DFT results

We ran r²SCAN+rVV10 on tetragonal HfTaSe (P4/nmm) and found that its shear modulus is 53.3 GPa, its E is 130 GPa, its Poisson coefficient is 0.22, its theoretical density is 12.2 g/cc, its bulk modulus of elasticity is 58.1 GPa and its universal elastic anisotropy (A_U) is 2.8. We ran DFT-r2SCAN on monoclinic BiGaO3 (P2_1/c) and found that its shear modulus is 30.9 GPa, its E is 78.0 GPa, its Poisson coefficient is 0.26, its theoretical density is 7.60 g/cc, its bulk modulus of elasticity is 41.8 GPa and its universal elastic anisotropy (A_U) is 3.1. We ran DFT-r2SCAN on hexagonal ScFeGe (P-62m) and found that its shear modulus is 73.5 GPa, its E is 181 GPa, its Poisson coefficient is 0.23, its theoretical density is 5.87 g/cc, its bulk modulus of elasticity is 111 GPa and its universal elastic anisotropy (A_U) is 0.01. Measurements on Hf3Si2 (P4/mbm) find a density of 10.92 g/cm³ (U3Si2 type). We ran DFT-r2SCAN on Hf3Si2 (P4/mbm) and found that its shear modulus is 105 GPa, its E is 256 GPa, its Poisson coefficient is 0.22, its theoretical density is 11 g/cc, its bulk modulus of elasticity is 149 GPa and its universal elastic anisotropy (A_U) is 0.32. When tetragonal VRh18Zn10B8 (P4/mbm) is calculated with DFT-r2SCAN, the shear modulus is 85 GPa and the E is 227 GPa. When Y2ZnIn2 (C2/m) is calculated with DFT-r2SCAN, the shear modulus is 41.8 GPa, the E is 104 GPa, the Poisson coefficient is 0.24, the theoretical density is 6.35 g/cc, the bulk modulus of elasticity is 67.5 GPa and the universal elastic anisotropy (A_U) is 0.25. When ScPtCuAl (F-43m) is calculated with DFT-r2SCAN, the shear modulus is 41.2 GPa, the E is 113 GPa, the Poisson coefficient is 0.37, the theoretical density is 8.93 g/cc, the bulk modulus of elasticity is 145 GPa and the universal elastic anisotropy (A_U) is 0.67. We ran r²SCAN+rVV10 on Y2Mg3As2P2 (Pm) and found that its shear modulus is 41 GPa and its E is 102 GPa. We ran DFT-r2SCAN on cubic Ti3Nb (Fm-3m) and found that its shear modulus is 28 GPa and its E is 77 GPa. When ScAlO3 (Pnma) is measured, the shear modulus is 140 GPa (perovskite, isotropic aggregate value), the density is 4.28 g/cm³ (perovskite) and the bulk modulus is 218 GPa (orthorhombic perovskite, 298 K). We ran DFT-r2SCAN on scandium aluminate perovskite and found that its shear modulus is 132 GPa, its E is 331 GPa, its Poisson coefficient is 0.26, its theoretical density is 4.29 g/cc, its bulk modulus of elasticity is 226 GPa and its universal elastic anisotropy (A_U) is 0.18. When rhombohedral La2Pd6GeB (R-3m) is calculated with DFT-r2SCAN, the shear modulus is 38.1 GPa, the E is 104 GPa, the Poisson coefficient is 0.36, the theoretical density is 9.01 g/cc, the bulk modulus of elasticity is 123 GPa and the universal elastic anisotropy (A_U) is 0.41. We ran DFT-r2SCAN on tetragonal NiFeN (P4/mmm) and found that its shear modulus is 93 GPa and its E is 241 GPa. We ran DFT-r2SCAN on monoclinic K3Na2InO4 (P2_1/c) and found that its shear modulus is 19.7 GPa, its E is 51.5 GPa, its Poisson coefficient is 0.31, its theoretical density is 3.22 g/cc, its bulk modulus of elasticity is 44.4 GPa and its universal elastic anisotropy (A_U) is 0.43. Measurements on SrAg2SiS4 (tetragonal, I-42m) find a density of 4.379 g/cm³ (X-ray density). We ran DFT-r2SCAN on orthorhombic SrAg2SiS4 (I222) and found that its shear modulus is 19.6 GPa, its E is 52.1 GPa, its Poisson coefficient is 0.33, its theoretical density is 4.34 g/cc, its bulk modulus of elasticity is 48.6 GPa and its universal elastic anisotropy (A_U) is 0.43. We ran DFT-r2SCAN on L12 Co3Pt and found that its shear modulus is 101 GPa and its E is 260 GPa. When CaZn6Al (P4/mmm) is calculated with DFT-r2SCAN, the shear modulus is 22.6 GPa, the E is 60.8 GPa, the Poisson coefficient is 0.34, the theoretical density is 5.26 g/cc, the bulk modulus of elasticity is 64.5 GPa and the universal elastic anisotropy (A_U) is 0.17.